[GGA-PBEsol] VZrTaO6 (P42nm): cell volume (Z = 2) = 206.7 Å³
[HSE03] Lu4Co2NiZn (R-3m): cell volume (hexagonal axes, Z = 3) = 440.4 Å³
[r²SCAN] In₂Li (F4̄3m): cell volume (Z = 4) = 300.5 Å³
[r2SCAN+D3(BJ)-ATM] cubic BAs (F4̄3m): cell volume = 108.5 Å³, number of atoms in the cell = 8
[GGA-PBEsol] Ta2Co3Si (P63/mmc): cell volume = 148.6 Å³, number of atoms in the cell = 12, volume per atom = 12.38 Å³
[PBE+D3(BJ)] MgSeO (R3): cell volume (hexagonal axes, 36 atoms) = 526.5 Å³
[GGA-PBEsol] cubic BN: cell volume (8 atoms) = 46.88 Å³, volume per atom = 5.859 Å³
[HSE] CuAgLiPS₄ (Aem2): cell volume (32 atoms) = 630.3 Å³
[GGA-PBEsol] In4Ga4SbAs3Bi4 (R3m): cell volume (hexagonal axes) = 1482 Å³, number of formula units Z = 3
[PET-OMat-S+D3(BJ) (machine-learned potential)] TePI (P3m1): cell volume (3 atoms) = 88.20 Å³
[MACE-MPA-0 (machine-learned potential)] Al₂Ni₄La (I4/mmm): cell volume = 206.0 Å³, number of atoms in the cell = 14, volume per atom = 14.71 Å³
[HISS] Bi₃Ba₆N₂ (I4/mmm) (remark: doubtful: it relaxed to a cell whose proportions differ from the given one's by over 8%): cell volume = 822.6 Å³, number of atoms in the cell = 22
[r2SCANh] Nb₃LaSr₃O₁₂ (R3): cell volume (hexagonal axes) = 756.4 Å³, number of formula units Z = 3
[MACE-MPA-0 (machine-learned potential)] Hg₂Cd₄S₃Se₃ (P3m1): cell volume = 342.0 Å³, number of formula units Z = 1
[r²SCAN] TaTiN (P3m1): cell volume (Z = 1) = 38.46 Å³, volume per atom = 12.82 Å³
[r²SCAN] Pt₂CaSrGe₂Si₄ (Amm2): cell volume = 376.1 Å³, number of formula units Z = 2